LMBJ run on Cd3Zn3S4Te2 [Cm], neutral Te vacancy (next to 1 Cd and 3 Zn), 36-atom cell finished: calculated maximum gap around the Fermi energy = 1.695 eV, calculated E_LUMO − E_HOMO = 1.695 eV
r²SCAN+rVV10 with HSE06 band edges run on tetragonal NiSi3P4(102)/orthorhombic Ca2Ga2O5(010) finished: valence band discontinuity ΔEv (positive if higher in NiSi3P4) = 3.21 eV, conduction band discontinuity ΔEc (positive if higher in NiSi3P4) = 0.12 eV